| crystal | symmetry | system | theory | remark | result |
|---|---|---|---|---|---|
| BaZr(BO$_{3}$)$_{2}$ (barium zirconium borate) | R-3c, no. 167 | - | DFT-HSE06 | - | magnetic moment per atom 0.00 μB/atom |
| BaNdGaO4 | P212121 | Mg on Nd's site | r2SCAN with HSE06 band edges | further charges may be stable; 4f levels left out | (2+/0) CTL above the VBM 0.77 eV; (2+/0) CTL below the CBM 4.70 eV; (0/-) CTL above the VBM 1.10 eV; (0/-) CTL below the CBM 4.37 eV |
| SiO$_{2}$ (silicon dioxide) | I-42d, no. 122 | 300 K | DFT-r2SCAN | - | isochoric heat capacity Cv 1.64 MJ/(m³ K) |
| HgZnSe2 | I-42d | Al on Zn's site, in the growth that favours it most | r2SCAN+rVV10 with HSE06 band edges | further charges may be stable | ΔE$_{f}$(q = +1) with the Fermi energy at the VBM -0.85 eV; ΔE$_{f}$(q = 0) with the Fermi energy at the VBM 0.15 eV |
| SrCa3GeSi3 | Pmm2, orthorhombic | - | DFT-r2SCAN | - | intensity reflection coefficient at 450 nm 42 %; intensity reflection coefficient at 550 nm 40 %; intensity reflection coefficient at 633 nm 35 %; intensity reflection coefficient at 650 nm 34 % |
| vertical ZrSe$_{2}$/PtTe$_{2}$ heterostructure of monolayers | - | - | r2SCAN+rVV10 | unreliable, as it has next to no gap | interlayer binding energy 15.0 meV/Å²; d$_{interlayer}$ 3.50 Å; interfacial dipole 0.298 eV |
| ordered Cs$_{1.5}$Rb$_{1.5}$Bi | P3m1, no. 156 | - | r2SCAN+rVV10 | - | valence-band hole effective mass within the ab plane 1.7 mₑ; effective hole mass along the crystallographic c axis 2.6 mₑ |
| SnPd$_{8}$Sb$_{2}$ | Cm, no. 8 | - | DFT-r2SCAN | - | plasma frequency 4.35 eV; square root of the mean-square Fermi velocity 5.85 ×10⁵ m/s; resistivity–mean free path product (ρλ) 15.9 ×10⁻¹⁶ Ω m²; minimum plasma frequency 3.42 eV; maximum plasma frequency 4.87 eV; ρλ product along the best axis 12.7 ×10⁻¹⁶ Ω m² |
| Pt$_{2}$ZrCa | P4/mmm, no. 123 | - | DFT-PBEsol | without LO-TO splitting | top zone-centre optical mode 227 cm^-1 |
| CoYRbCl$_{6}$ | C2, no. 5 | - | r2SCAN+U+rVV10 | - | energy above the ground-state hull 42 meV/atom; mass per unit volume 2.74 g/cm³ |
| β-Tl$_{2}$UO$_{8}$Te$_{2}$ | - | - | DFT-HSE06 | - | calculated electronic band gap 3.28 eV |
| MnCsSe$_{2}$ | Immm, no. 71 | - | r2SCAN+rVV10 shifted to the HSE06 gap | - | n$_{∞}$ 3.07; ε$_{∞}$ 9.45; n(589 nm) 1.92; optical anisotropy Δn in the long-wavelength limit 1.229; Δn(589 nm) 0.718; photon energy hν at the 1 per micron onset of direct absorption 0.59 eV |
| NbZrCAs | P-3m1, no. 164 | - | DFT-r2SCAN | metallic, and in good metals electrons carry most of the heat | B/G 1.53; compressional wave velocity 7.00 km s⁻¹; transverse sound velocity 4.14 km s⁻¹; average speed of sound 4.59 km s⁻¹; Debye temperature 550 K; minimum lattice thermal conductivity κ$_{min}$ 1.4 W/mK |
| Ni$_{2}$W | Immm, no. 71 | - | DFT-r2SCAN | - | density of states at the Fermi level with spin-orbit coupling 0.57 per eV per atom; cohesive energy E$_{c}$ including the spin-orbit interaction 5.60 eV/atom |
| Sr$_{6}$ScAlB$_{6}$O$_{18}$ | R-3, no. 148 | strontium-site lithium, defect formation energy minimized over growth conditions | r2SCAN with HSE06 band edges | further charges may be stable | ΔE$_{f}$(q = 0) with the Fermi energy at the VBM 1.83 eV; ΔE$_{f}$(q = -1) with the Fermi energy at the VBM 3.44 eV |
| MoTiRb$_{2}$N$_{4}$ | I-4, no. 82 | - | DFT-r2SCAN | - | formation enthalpy -0.91 eV/atom |
| Zn$_{3}$Co$_{8}$Hf | P3m1, no. 156 | - | r2SCAN+SOC | - | spin contribution to the magnetization 0.96 T |
| Al$_{2}$Se$_{5}$ | C2/m, no. 12 | mobile electrons | HSE06+SOC | - | S (900 K, doping 1e+18 cm⁻³) -620 uV/K; S (900 K, doping 1e+19 cm⁻³) -422 uV/K; S (900 K, doping 1e+20 cm⁻³) -230 uV/K; S (900 K, doping 1e+21 cm⁻³) -53 uV/K |
| Zr3Pd2Pt | P21/m | - | DFT-r2SCAN | - | imaginary part of the dielectric constant due to interband transitions at 0.5 eV 74; imaginary part of the dielectric constant due to interband transitions at 0.75 eV 50; imaginary part of the dielectric constant due to interband transitions at 1 eV 37; imaginary part of the dielectric constant due to interband transitions at 1.25 eV 32; imaginary part of the dielectric constant due to interband transitions at 1.5 eV 27; imaginary part of the dielectric constant due to interband transitions at 2 eV 19 |
| AlCuPd$_{2}$Sc$_{4}$ | R-3m, no. 166 | - | DFT-r2SCAN | - | Sc 3d PDOS per atom integrated over occupied states 1.8; Sc 3d-band center vs. E$_{F}$ (occupied states) -2.10 eV; Pd 4d PDOS per atom integrated over occupied states 9.2; Pd 4d-band center vs. E$_{F}$ (occupied states) -3.68 eV; Cu 3d PDOS per atom integrated over occupied states 9.7; Cu 3d-band center vs. E$_{F}$ (occupied states) -3.40 eV |
| NiPt$_{2}$Mo$_{3}$Si$_{3}$ | P3m1, no. 156 | - | PET-OMat-S (machine-learned potential) | - | Voigt–Reuss–Hill shear modulus 13.95 GPa; VRH-averaged elastic modulus E 40.72 GPa; c$_{11}$ 177.2 GPa; c$_{12}$ 167.3 GPa; c$_{13}$ 145.3 GPa; c$_{33}$ 232.4 GPa |
| SnCuNb$_{2}$ | P4/mmm, no. 123 | - | DFT-r2SCAN | - | color coordinate L* 76; a* coordinate in CIELAB color space 0.00; CIE b* 0.00; metric chroma C*$_{ab}$ 0.00 |
| Ta3Fe2Ru | P4/mmm | 99Ru Mössbauer spectrum | DFT-r2SCAN | - | Ru IS vs. Ru metal 0.03 mm/s; eQV_zz(Ru) -0.09 mm/s; principal component of the electric field gradient at the ruthenium site -1.19 ×10²¹ V/m²; asymmetry parameter of the electric field gradient at Ru 0.00 |
| Ta$_{2}$Si$_{3}$C$_{4}$Ge | R3m, no. 160 | at a pressure of 6 GPa | MS-B86bl | - | volume 13.2 A^3/atom |